Simulation summary

Q: What does r²SCAN give for Hf3CuZn3 (space group Imm2)?
A: The energy above hull is 55 meV/atom, the cohesive energy is 4.11 eV/atom, the states at Fermi level is 0.78 per eV per atom, the unenhanced Sommerfeld coefficient is 12.81 mJ/(mol K²), the density is 10.99 g/cm³ and the formation energy with spin-orbit coupling is -0.196 eV/atom.

Task: estimate the r²SCAN result for TiCr2B2 (space group I4/mmm).
Answer: energy above hull 211 meV/atom, cohesive energy 5.27 eV/atom, states at Fermi level 0.36 per eV per atom, unenhanced Sommerfeld coefficient 4.25 mJ/(mol K²) and density 5.81 g/cm³

Q: What does r²SCAN give for TiSnSb (space group Fddd)?
A: The energy above hull is 49 meV/atom, the cohesive energy is 3.83 eV/atom, the states at Fermi level is 0.52 per eV per atom, the unenhanced Sommerfeld coefficient is 3.66 mJ/(mol K²), the density is 7.31 g/cm³ and the formation energy with spin-orbit coupling is -0.327 eV/atom.

Task: estimate the r²SCAN result for ZrRuGe (space group Ima2).
Answer: energy above hull 0.0 meV/atom, cohesive energy 6.14 eV/atom, states at Fermi level 0.34 per eV per atom, unenhanced Sommerfeld coefficient 2.43 mJ/(mol K²) and density 8.89 g/cm³

Task: estimate the r²SCAN result for NbRuPt (space group Cmcm).
Answer: energy above hull 108 meV/atom, cohesive energy 6.60 eV/atom, states at Fermi level 0.89 per eV per atom, unenhanced Sommerfeld coefficient 6.27 mJ/(mol K²), density 13.89 g/cm³ and formation energy with spin-orbit coupling -0.457 eV/atom

Q: What does r2SCAN+U give for Mg2CoV2O8 (space group Cmce)?
A: The isochoric heat capacity (50 K) is 20 J/(mol K), the isochoric heat capacity (100 K) is 82 J/(mol K), the isochoric heat capacity (200 K) is 182 J/(mol K), the isochoric heat capacity (298 K) is 235 J/(mol K), the isochoric heat capacity (600 K) is 294 J/(mol K) and the isochoric heat capacity (1000 K) is 312 J/(mol K).

Task: estimate the r2SCAN+U result for RbCrV2O7 (space group P2/c).
Answer: vibrational entropy (50 K) 16 J/(mol K), vibrational entropy (100 K) 54 J/(mol K), vibrational entropy (200 K) 136 J/(mol K), vibrational entropy (298 K) 208 J/(mol K), vibrational entropy (600 K) 367 J/(mol K) and vibrational entropy (1000 K) 499 J/(mol K)

Task: estimate the r²SCAN result for ScMgRh4 (space group F-43m).
Answer: energy above hull 68 meV/atom, cohesive energy 5.11 eV/atom, states at Fermi level 0.62 per eV per atom, unenhanced Sommerfeld coefficient 8.70 mJ/(mol K²) and density 8.33 g/cm³

Q: What does PBEsol give for hexagonal molybdenum phosphide (MoP)?
A: The mean linear thermal expansion coefficient at 300 K is 5.172 10⁻⁶/K, the thermal expansion coefficient across the c axis at 300 K is 5.326 10⁻⁶/K, the thermal expansion coefficient along the c axis at 300 K is 4.864 10⁻⁶/K, the mean Grüneisen parameter at 300 K is 1.454, the heat capacity at constant pressure at 300 K is 42.74 J/(mol K) and the entropy at 298.15 K is 41.00 J/(mol K).

Q: What does PBEsol+DMFT give for CaRhO3 (space group Cmcm)?
A: The electronic heat capacity coefficient γ is 18.330 mJ/(mol K²).

Task: estimate the r2SCAN+rVV10 result for AgIn4AlSe8 (space group P-42m).
Answer: vibrational entropy (50 K) 102 J/(mol K), vibrational entropy (100 K) 235 J/(mol K), vibrational entropy (200 K) 431 J/(mol K), vibrational entropy (298 K) 560 J/(mol K), vibrational entropy (600 K) 797 J/(mol K) and vibrational entropy (1000 K) 974 J/(mol K)

Task: estimate the r²SCAN result for CuMn3Cr8Se16 (space group R3m).
Answer: energy above hull 0.0 meV/atom, cohesive energy 3.78 eV/atom, states at Fermi level 0.17 per eV per atom, unenhanced Sommerfeld coefficient 11.2 mJ/(mol K²) and density 5.34 g/cm³

Task: estimate the r²SCAN result for TiAu3Zn (space group C2/m).
Answer: energy above hull 78 meV/atom, cohesive energy 3.59 eV/atom, states at Fermi level 0.40 per eV per atom, unenhanced Sommerfeld coefficient 4.70 mJ/(mol K²), density 14.12 g/cm³ and formation energy with spin-orbit coupling -0.329 eV/atom

Task: estimate the PBEsol+DMFT result for Ag2NiSnS4 (space group Fmm2).
Answer: electronic heat capacity coefficient γ 27.144 mJ/(mol K²)

Q: What does r²SCAN give for LuNiAl2 (space group Cmcm)?
A: The vibrational entropy (50 K) is 9.6 J/(mol K), the vibrational entropy (100 K) is 34.0 J/(mol K), the vibrational entropy (200 K) is 80.8 J/(mol K), the vibrational entropy (298 K) is 115.2 J/(mol K), the vibrational entropy (600 K) is 181.6 J/(mol K) and the vibrational entropy (1000 K) is 231.6 J/(mol K).

Q: What does r²SCAN give for Hf6CuIn2 (space group P-62m)?
A: The energy above hull is 27 meV/atom, the cohesive energy is 5.39 eV/atom, the states at Fermi level is 0.71 per eV per atom, the unenhanced Sommerfeld coefficient is 15.03 mJ/(mol K²), the density is 12.01 g/cm³ and the formation energy with spin-orbit coupling is -0.182 eV/atom.

Task: estimate the r²SCAN result for La2IrZn (space group Amm2).
Answer: energy above hull 52 meV/atom, cohesive energy 4.68 eV/atom, states at Fermi level 0.73 per eV per atom, unenhanced Sommerfeld coefficient 6.88 mJ/(mol K²), density 8.62 g/cm³ and formation energy with spin-orbit coupling -0.557 eV/atom

Task: estimate the r2SCAN+U result for Sr2CoOsO6 (space group P-1).
Answer: energy above hull 0.0 meV/atom, states at Fermi level 0.15 per eV per atom, unenhanced Sommerfeld coefficient 3.6 mJ/(mol K²), density 7.03 g/cm³ and formation energy with spin-orbit coupling -2.182 eV/atom

Task: estimate the r²SCAN result for Fe2CoB2 (space group P4/mbm).
Answer: energy above hull 27 meV/atom, cohesive energy 5.52 eV/atom, states at Fermi level 0.51 per eV per atom, unenhanced Sommerfeld coefficient 6.05 mJ/(mol K²) and density 7.36 g/cm³

Task: estimate the r²SCAN result for černýite (CCdTS) (Cu2CdSnS4).
Answer: isochoric heat capacity (50 K) 64.0 J/(mol K), isochoric heat capacity (100 K) 116.8 J/(mol K), isochoric heat capacity (200 K) 167.2 J/(mol K), isochoric heat capacity (298 K) 183.2 J/(mol K), isochoric heat capacity (600 K) 195.2 J/(mol K) and isochoric heat capacity (1000 K) 198.4 J/(mol K)

Task: estimate the PBEsol+DMFT result for Pt7Pd2 (space group P-31m).
Answer: electronic heat capacity coefficient γ 43.758 mJ/(mol K²)

Task: estimate the PET-OMAD-S (machine-learned potential) result for PbCdSeTe (space group R3m).
Answer: lowest optical phonon at the zone centre (negative if imaginary) 63.26 cm⁻¹, mean linear thermal expansion coefficient at 300 K 32.53 10⁻⁶/K, mean Grüneisen parameter at 300 K 3.327, heat capacity at constant pressure at 300 K 107.88 J/(mol K) and entropy at 298.15 K 201.20 J/(mol K)

Task: estimate the PET-MAD, harmonic, on a structure that the potential relaxed and DFT didn't result for CuNbO4 (space group I4/mcm).
Answer: ratio of the lowest phonon gap's upper edge to its lower (1 if there is no gap) by a learned potential 1, zero-point energy by a learned potential 73.3 meV per atom and vibrational entropy at 298 K by a learned potential 96.6 J/(mol K)

Q: What does r²SCAN give for SrCuAuSi2 (space group I-4m2)?
A: The energy above hull is 34 meV/atom, the cohesive energy is 4.14 eV/atom, the states at Fermi level is 0.30 per eV per atom, the unenhanced Sommerfeld coefficient is 3.50 mJ/(mol K²), the density is 7.23 g/cm³ and the formation energy with spin-orbit coupling is -0.466 eV/atom.

Task: estimate the r2SCAN+rVV10 result for pyrite-type copper disulfide (CuS2).
Answer: energy above hull 0.0 meV/atom, cohesive energy 3.64 eV/atom, states at Fermi level 0.48 per eV per atom, unenhanced Sommerfeld coefficient 3.39 mJ/(mol K²) and density 4.44 g/cm³
Experimentally, CuS2 (Pa-3) has a density of 4.24 g/cm³ (pyrite type).

Q: What does r2SCAN+rVV10 give for amorphous indium germanium zinc oxide (In0.65Ge0.22Zn0.13O1.545) (remark: a learned potential made the glass)?
A: The vibrational entropy at 300 K is 2.60 k_B per atom and the zero-point energy is 64.5 meV/atom.

Q: What does r²SCAN give for Hf3Ni2Si3 (space group Cmcm)?
A: The energy above hull is 0.0 meV/atom, the cohesive energy is 6.20 eV/atom, the states at Fermi level is 0.40 per eV per atom, the unenhanced Sommerfeld coefficient is 7.60 mJ/(mol K²), the density is 10.16 g/cm³ and the formation energy with spin-orbit coupling is -0.904 eV/atom.
When it is measured, the density is 9.97 g/cm³ (orthorhombic, X-ray density, X-ray diffraction).

Task: estimate the r²SCAN result for Sr4Cu2O7 (space group P2_1/c).
Answer: isochoric heat capacity (50 K) 47 J/(mol K), isochoric heat capacity (100 K) 133 J/(mol K), isochoric heat capacity (200 K) 229 J/(mol K), isochoric heat capacity (298 K) 270 J/(mol K), isochoric heat capacity (600 K) 308 J/(mol K) and isochoric heat capacity (1000 K) 318 J/(mol K)

Q: What does PBEsol+DMFT give for Co3Pb (space group Cmcm)?
A: The electronic heat capacity coefficient γ is 61.04 mJ/(mol K²).

Task: estimate the PBEsol+DMFT result for Co2AlGa2 (space group P-3m1) (using the Co2AlSi2 cell parameters).
Answer: electronic heat capacity coefficient γ 12.940 mJ/(mol K²)

Q: What does r²SCAN give for germania (GeO2) (space group Pna2_1)?
A: The vibrational entropy (50 K) is 6.0 J/(mol K), the vibrational entropy (100 K) is 17.1 J/(mol K), the vibrational entropy (200 K) is 39.3 J/(mol K), the vibrational entropy (298 K) is 57.9 J/(mol K), the vibrational entropy (600 K) is 99.9 J/(mol K) and the vibrational entropy (1000 K) is 135.3 J/(mol K).
Measurements on GeO2 (α, tetragonal, P42/mnm) find a standard entropy of 40 J/(mol K).

Q: What does PBEsol+DMFT give for V2ReAl (space group P4_2/mmc)?
A: The electronic heat capacity coefficient γ is 5.760 mJ/(mol K²).